When C2H6KO10P2V2 [P-1, triclinic] is calculated with r2SCAN+U+rVV10, the magnetic moment is 0.04 μB per atom.

When RhNiCu5 [Cm, monoclinic] is calculated with hybrid DFT (HSE06), the density of states within about 0.2 eV of the Fermi level is 0.274 states/eV per atom, the spin polarisation near the Fermi level is 7.32 % and the largest spin moment on one atom is 0.708 μB.

When Fr2C2O4·H2O [C2/c] is calculated with DFT (r2SCAN), the formation energy is -1.47 eV per atom.

We ran DFT (r2SCAN) on Sr2RhPdH6 [I4/mmm, tetragonal] and found that its states at the Fermi level per eV per atom of its element (Sr 4d) is 0.21, its states at the Fermi level per eV per atom of its element (Rh 4d) is 0.40, its states at the Fermi level per eV per atom of its element (Pd 4d) is 0.14 and its states at the Fermi level per eV per atom of its element (H 1s) is 0.036.